Within DFT-r2SCAN, O1 Sc2 Y2 (P4/mmm, no. 123) is found to have a G of 46.1 GPa, a modulus of elasticity in tension of 113 GPa, a ν of 0.23, a mass density of 4.31 g/cm³, a bulk modulus of 65.4 GPa and a universal anisotropic index of 0.69.